Calculated properties

SrSc₂Ir₉ (space group No. 166), 193Ir Mössbauer spectroscopy / DFT-r2SCAN / average isomer shift relative to Ir metal 0.92 mm/s
Ca2Ir12Si7 (space group P-6), 193Ir Mössbauer spectrum / DFT-r2SCAN / average isomer shift relative to Ir metal -0.44 mm/s
CaSc₄Ir₅ (space group No. 123), 193Ir Mössbauer spectroscopy / DFT-r2SCAN / average isomer shift relative to Ir metal 1.07 mm/s
PdIr₅S₈ (space group No. 216), 193Ir Mössbauer spectroscopy / DFT-r2SCAN / average isomer shift relative to Ir metal -0.47 mm/s
La2Ir2CuSi3 (space group Amm2), 193Ir Mössbauer spectrum / DFT-r2SCAN / average isomer shift relative to Ir metal -0.07 mm/s
CrMnIr₆ (space group No. 123), 193Ir Mössbauer spectroscopy / DFT-r2SCAN / average isomer shift relative to Ir metal 0.57 mm/s
ScIr₂Sn₂ (space group No. 59), 193Ir Mössbauer spectroscopy / DFT-r2SCAN / average isomer shift relative to Ir metal -0.08 mm/s
VNi₅Ir₆ (space group No. 71), 193Ir Mössbauer spectroscopy / DFT-r2SCAN / average isomer shift relative to Ir metal 0.75 mm/s
RhIr₅Ga₆ (space group No. 65), 193Ir Mössbauer spectroscopy / DFT-r2SCAN / average isomer shift relative to Ir metal -1.27 mm/s
Fe3Rh2Ir6 (space group P-1), 193Ir Mössbauer spectrum / DFT-r2SCAN / average isomer shift relative to Ir metal 0.49 mm/s